* Rh2SiSe5 [P2/m, monoclinic]: r²SCAN+rVV10 D_calc 6.26 g/cc, E_hull (compound itself excluded from the hull) -30 meV/atom, crystal binding energy relative to isolated atoms 4.32 eV atom⁻¹
* WGa9 [C2/m]: DFT-r2SCAN D_calc 7.10 g/cc, E_hull (compound itself excluded from the hull) 62 meV/atom, crystal binding energy relative to isolated atoms 3.34 eV atom⁻¹, DOS(EF) 0.22 per eV per atom
* amorphous La54Al46 oxynitride with 28% N: r²SCAN+rVV10 (remark: a learned potential made the glass) material density 5.175 g/cc, Young's modulus 99.033 GPa, avg. CN of cations 5.342, bond length (mean) 2.271 Å, formation energy per atom -2.883 eV atom⁻¹
* ScSiO2N [Pna21]: DFT-r2SCAN D_calc 4.25 g/cc, E_hull (compound itself excluded from the hull) 284 meV/atom, crystal binding energy relative to isolated atoms 6.39 eV atom⁻¹
* amorphous Ga59Sn41 oxide: r²SCAN+rVV10 (remark: a learned potential made the glass) material density 5.95 g/cc
* Ti5W4O12(PO4)7 [P1, triclinic]: r²SCAN+U D_calc 3.95 g/cc, E_hull (compound itself excluded from the hull) 37 meV/atom
* amorphous Ni-Ti-Co (39 at.% Ti and 8 at.% Co, balance Ni): DFT-r2SCAN (remark: a learned potential made the glass) material density 7.117 g/cc, average CN 12.3, bond length (mean) 2.620 Å, formation energy per atom -0.287 eV atom⁻¹
* amorphous Ta-Ti-B (34 at.% Ti and 17 at.% B, balance Ta): DFT-r2SCAN (remark: a learned potential made the glass) material density 11.1 g/cc
* Ge2WSe7 [P2, monoclinic]: r²SCAN+rVV10 D_calc 5.57 g/cc, E_hull (compound itself excluded from the hull) 33 meV/atom, crystal binding energy relative to isolated atoms 3.87 eV atom⁻¹
* Cu3AlAs2 [Cm], no spin: r²SCAN+rVV10 D_calc 6.11 g/cc, crystal binding energy relative to isolated atoms 3.86 eV atom⁻¹, DOS(EF) 0.279 per eV per atom
* Zn2GaMg [Pmma, orthorhombic]: DFT-PBEsol D_calc 5.739 g/cc, nearest-neighbor distance averaged over all atoms 2.728 Å, length of lattice vector a 4.029 Å, cell length b 4.018 Å, c lattice constant 8.036 Å, average nearest-neighbor distance at the 12-coordinate Mg site 2.913 Å
* amorphous titanium barium germanium silicon oxide (Ba/(Ti+Ba+Ge+Si) = 0.3, Ge/(Ti+Ba+Ge+Si) = 0.11, Si/(Ti+Ba+Ge+Si) = 0.08): r²SCAN+rVV10 (remark: a learned potential made the glass) material density 4.318 g/cc, Young's modulus 72.682 GPa, avg. CN of cations 5.910, bond length (mean) 2.257 Å, formation energy per atom -3.160 eV atom⁻¹
* Cd2AuZn3 [R-3m]: DFT-r2SCAN D_calc 10.03 g/cc, nearest-neighbor distance averaged over all atoms 2.765 Å, length of lattice vector a 5.274 Å, c lattice constant 12.75 Å, average nearest-neighbor distance at the 16-coordinate Cd site 3.113 Å
* Li2PtCl6 [Fm-3m, cubic]: DFT-HSE06 D_calc 3.224 g/cc, nearest-neighbor distance averaged over all atoms 2.541 Å, length of lattice vector a 9.541 Å, average distance from the Cl site to the atoms in its nearest-neighbour shell 2.302 Å
* CrOBr [Pmmn, orthorhombic]: r²SCAN+rVV10 D_calc 4.73 g/cc, E_hull (compound itself excluded from the hull) 63 meV/atom, crystal binding energy relative to isolated atoms 4.49 eV atom⁻¹
* Ca4HfAs4 [C2/m, monoclinic]: DFT-r2SCAN D_calc 4.59 g/cc, crystal binding energy relative to isolated atoms 4.21 eV atom⁻¹, DOS(EF) 0.018 per eV per atom
* MgZnSi2As4 [Pc, monoclinic]: DFT-r2SCAN D_calc 4.110 g/cc, nearest-neighbor distance averaged over all atoms 2.392 Å, length of lattice vector a 6.545 Å, cell length b 6.811 Å, c lattice constant 10.39 Å, conventional unit cell angle β 129.0 °
* amorphous ITZO (In:Sn:Zn = 44:36:20): r²SCAN+rVV10 (remark: a learned potential made the glass) material density 6.617 g/cc, Young's modulus 108.458 GPa, avg. CN of cations 5.498, bond length (mean) 2.100 Å, formation energy per atom -1.735 eV atom⁻¹
* Ru2TiSi [Fm-3m, cubic]: DFT-r2SCAN D_calc 8.72 g/cc, crystal binding energy relative to isolated atoms 6.45 eV atom⁻¹
* MgSeO3 [Pnma]: r²SCAN+rVV10 D_calc 4.48 g/cc, E_hull (compound itself excluded from the hull) 17 meV/atom, crystal binding energy relative to isolated atoms 4.43 eV atom⁻¹
* amorphous La51Ti49 oxide: r²SCAN+rVV10 (remark: a learned potential made the glass) material density 5.26 g/cc
* Ca3Ga2Hf2SiO12 [I41/acd, tetragonal]: DFT-r2SCAN D_calc 5.64 g/cc, E_hull (compound itself excluded from the hull) -35 meV/atom, crystal binding energy relative to isolated atoms 6.37 eV atom⁻¹
* amorphous gallium tin zinc oxide (Sn/(Ga+Sn+Zn) = 0.35, Zn/(Ga+Sn+Zn) = 0.2): r²SCAN+rVV10 (remark: a learned potential made the glass) material density 6.02 g/cc
* Ti6C2N [C2/m, monoclinic]: DFT-r2SCAN D_calc 4.64 g/cc, E_hull (compound itself excluded from the hull) 37 meV/atom, crystal binding energy relative to isolated atoms 6.30 eV atom⁻¹, DOS(EF) 0.85 per eV per atom
* amorphous boron silicon aluminum oxide (Si/(B+Si+Al) = 0.35, Al/(B+Si+Al) = 0.07): r²SCAN+rVV10 (remark: a learned potential made the glass) material density 2.021 g/cc, Young's modulus 37.000 GPa, avg. CN of cations 3.419, bond length (mean) 1.499 Å, formation energy per atom -2.721 eV atom⁻¹
* T2-MgAl2C2 [P-3m1]: DFT-r2SCAN D_calc 2.98 g/cc, E_hull (compound itself excluded from the hull) -35 meV/atom, crystal binding energy relative to isolated atoms 5.01 eV atom⁻¹
* amorphous Hf71Al19Zr10 oxide: r²SCAN+rVV10 (remark: a learned potential made the glass) material density 8.08 g/cc
* Fe5B2 [Cmmm, orthorhombic]: revTPSS D_calc 7.67 g/cc, DOS(EF) 0.51 per eV per atom
* Sn2OBr2·H2O [P42]: r²SCAN+rVV10 D_calc 4.42 g/cc, E_hull (compound itself excluded from the hull) 79 meV/atom, crystal binding energy relative to isolated atoms 3.54 eV atom⁻¹
* amorphous As-S-Te (35 at.% S and 25 at.% Te, balance As): r²SCAN+rVV10 (remark: a learned potential made the glass) material density 4.17 g/cc
* Zr3TaV8 [R3m]: DFT-r2SCAN D_calc 7.26 g/cc
* TiPd2Zn [Fm-3m, cubic]: DFT-r2SCAN D_calc 9.20 g/cc, E_hull (compound itself excluded from the hull) 35 meV/atom, crystal binding energy relative to isolated atoms 4.19 eV atom⁻¹, DOS(EF) 0.66 per eV per atom